monoclinic Ni3Bi2S2 (space group No. 12)
functional: r2SCAN
unit cell volume (Z = 4): 515.2 Å³

tetragonal La2CoNiC (space group No. 123)
functional: MACE-MPA-0 (machine-learned potential)
unit cell volume (Z = 1): 99.30 Å³
volume per atom: 19.86 Å³

orthorhombic La2Ni3PdAs4 (space group No. 21)
functional: PBEsol
unit cell volume: 346.3 Å³
number of atoms in the cell: 20

monoclinic Y3Ag4InS8 (space group No. 12)
functional: MACE-MPA-0 (machine-learned potential)
unit-cell volume (Z = 2): 861.5 Å³

Na2CdBr4 (space group Cmmm)
functional: PBEsol
unit-cell volume: 405.4 Å³
number of formula units Z: 2
volume per atom: 28.96 Å³

tetragonal RbCs2TeF (space group No. 123)
functional: HSE06
unit-cell volume (Z = 1): 193.1 Å³

Li2SnBr4 (space group C2/m)
functional: r2SCAN+rVV10
unit cell volume: 384.0 Å³
number of atoms in the cell: 14

omega-Zr (space group P6/mmm)
functional: EAM (force field)
conventional cell volume: 69.97 Å³
number of atoms in the cell: 3
volume per atom: 23.32 Å³

Ga5P2AsSb2 (space group Cm)
functional: SevenNet-0 (machine-learned potential)
cell volume: 489.6 Å³
number of formula units Z: 2
volume per atom: 24.48 Å³

orthorhombic MgGeSbAs (space group No. 24)
functional: LDA
volume of the conventional unit cell (16 atoms): 429.3 Å³

tetragonal Hf2ZrTiO8 (space group No. 82)
functional: PBE
conventional cell volume: 266.4 Å³
number of formula units Z: 2

hexagonal KGaSnO4 (space group No. 173)
functional: LDA
cell volume: 236.4 Å³
number of atoms in the cell: 14

orthorhombic ordered Ni2Ge0.5Si0.5 (space group No. 31)
functional: PBEsol
conventional cell volume: 132.5 Å³
number of atoms in the cell: 12
volume per atom: 11.04 Å³

monoclinic CaZnHf2N4 (space group No. 10)
functional: r2SCAN
unit cell volume: 603.4 Å³
number of formula units Z: 6

tetragonal WTaAl2 (space group No. 123)
functional: PBE
unit cell volume: 64.34 Å³
number of atoms in the cell: 4
volume per atom: 16.09 Å³

Au2Sn2O3 (space group P1)
functional: r2SCAN+rVV10
volume of the unit cell (77 atoms): 1123 Å³
volume per atom: 14.59 Å³

monoclinic Ni3CoB4 (space group No. 6)
functional: WC
unit-cell volume (8 atoms): 63.00 Å³
volume per atom: 7.875 Å³

cubic ordered InSb0.75As0.25 (space group No. 215)
functional: PBEsol
cell volume (8 atoms): 261.4 Å³

monoclinic Rb2SrSn2Te4 (space group No. 12)
functional: r2SCAN+rVV10
unit-cell volume (Z = 2): 680.8 Å³

NbTi3O8 (space group P2/m)
functional: PBEsol
unit cell volume (Z = 1): 128.2 Å³

tetragonal ScZr2Sb (space group No. 131)
functional: PBEsol
volume of the unit cell (8 atoms): 171.1 Å³

ZnNi2ZrO5 (space group Cmcm)
functional: r2SCAN+U
cell volume V: 388.1 Å³
number of atoms in the cell: 36
volume per atom: 10.78 Å³

tetragonal lithium aluminum disulfide (space group No. 122)
functional: r2SCAN
volume of the conventional unit cell (Z = 4): 316.6 Å³

YRhInGa4 (space group P4/mmm)
functional: PBEsol
unit cell volume: 129.4 Å³
number of atoms in the cell: 7